We ran DFT-r2SCAN on cubic ScIrCuAl in F-43m and found that its distance to the convex hull is 70 meV per atom, its cohesive energy is 5.38 eV per atom, its total density of states (TDOS) at E_F is 0.53 per eV per atom, its bare linear specific-heat coefficient γ_b is 5.00 mJ/(mol K²), its crystallographic density D_x is 9.12 g/cm^3 and its formation enthalpy with spin-orbit coupling is -0.715 eV per atom.
When monoclinic Ca4IrIn in C2/c is calculated with DFT-r2SCAN, the distance to the convex hull is 0.0 meV per atom, the cohesive energy is 3.41 eV per atom, the total density of states (TDOS) at E_F is 0.39 per eV per atom, the bare linear specific-heat coefficient γ_b is 5.58 mJ/(mol K²), the crystallographic density D_x is 4.39 g/cm^3 and the formation enthalpy with spin-orbit coupling is -0.420 eV per atom.
When BaLa5Se8 in I-4 is calculated with r²SCAN+rVV10, the distance to the convex hull is 7 meV per atom, the cohesive energy is 5.56 eV per atom, the total density of states (TDOS) at E_F is 0.65 per eV per atom, the bare linear specific-heat coefficient γ_b is 21.6 mJ/(mol K²) and the crystallographic density D_x is 6.34 g/cm^3.
We ran r²SCAN+rVV10 on Ba2Ag3SnSb4 in P-4m2 and found that its distance to the convex hull is 56 meV per atom, its cohesive energy is 3.38 eV per atom, its total density of states (TDOS) at E_F is 0.20 per eV per atom, its bare linear specific-heat coefficient γ_b is 4.7 mJ/(mol K²), its crystallographic density D_x is 7.04 g/cm^3 and its formation enthalpy with spin-orbit coupling is -0.524 eV per atom.